monoclinic Ba3ZnMo2O9 (#5) by r2SCAN+U => elastic constant (C44) 58.7 GPa, elastic constant (C55) 53.8 GPa, elastic constant (C66) 71.5 GPa, elastic constant (C15) 18.5 GPa, elastic constant (C25) -20.0 GPa, elastic constant (C35) -0.5 GPa
monoclinic PbBOF3 (#14) by r2SCAN+rVV10 => calculated least direct gap with spin-orbit coupling 5.10 eV
orthorhombic W3Al (#63) by r²SCAN => resistivity times mean free path along worst axis 42.8 ×10⁻¹⁶ Ω m²
film of AuAl2 on AlSb(001) by r2SCAN with HSE06 band edges (remark: this method failed a lab check: a barrier's change between two contacts on one III–V crystal; this method failed a lab check: a barrier's change between two nitrides or other such compounds on Si or Ge) => electron barrier 0.93 eV, hole barrier 0.64 eV
monoclinic Ag2MgSnSTe3 (#9) by mBJ => electron effective mass 0.25 m_e
monoclinic C4H10SeSn (#14) by r2SCAN+rVV10 => mean Bader charge (Sn) 1.61 e, mean Bader charge (C) -0.52 e, mean Bader charge (H) 0.03 e, mean Bader charge (Se) 0.14 e
hexagonal Rb2KAg9Au6(11-21) surface (#191) by r²SCAN => surface energy 0.72 J/m2
cubic Tm2HgSe4 (#227) by r2SCAN+rVV10 shifted to the HSE06 gap (remark: 4f levels left out) => refractive index at long wavelengths 2.84, electronic permittivity 8.08, refractive index at 589 nm 2.91, onset of direct absorption at 1 per μm 0.62 eV, calculated onset above band gap 0.00 eV, onset of direct absorption at 10 per μm 2.76 eV
Ni5AlSe2 (I4/mmm) by r2SCAN+rVV10 => exfoliation energy 26.9 meV/Å², exfoliation energy 42 meV/atom, layer states at Fermi level 0.34 per eV per atom, layer work function 4.96 eV, layer thickness between outermost nuclei 6.49 Å
PdPt2Te4 (C2/m) by HSE => calculated band gap with spin-orbit coupling 0.00 eV
orthorhombic ordered Ba0.75Ca0.25Se (#65), at 600 kelvin by r2SCAN+rVV10 => lattice thermal conductivity 1.7 W/(m K), isotopically pure lattice thermal conductivity 1.7 W/(m K), lattice thermal conductivity in 100 nm grains 1.2 W/(m K), lattice thermal diffusivity 1.4 mm²/s, isochoric heat capacity 1.23 MJ/(m³ K), heat capacity weighted anharmonic linewidth percent of frequency 4.6
orthorhombic SnSi4C (#44), pressurized to 8 GPa by r²SCAN => volume 17.2 Å³/atom
orthorhombic yttrium molybdate (#32), N atom occupying an O lattice site, Wyckoff 4c, x = 0.01, y = 0.37, z = 0.43, in the chemical potential limit that most favors the defect by r2SCAN with HSE06 band edges => formation energy with Fermi level in mid gap 3.34 eV
trigonal ordered NbTe0.5Se1.5 (#156) by r2SCAN+rVV10 => calculated band gap with spin-orbit coupling 0.00 eV
tetragonal AgCuIn2Te4 (#82) by HSE06 with spin–orbit coupling => undoped conductivity over relaxation time (600 K) 0.0020 ×10¹⁸ per Ω m s, undoped conductivity over relaxation time (900 K) 0.040 ×10¹⁸ per Ω m s
tetragonal NdCo2P2 (#139) by r²SCAN => unscreened plasma energy of free electrons 4.33 eV, least unscreened plasma energy over polarisations 3.94 eV, lowest plasmon 17.76 eV, sunlight absorbed by an opaque piece 48 %, daylight through a 10 nm film 34 %, width of hyperbolic range 0.00 eV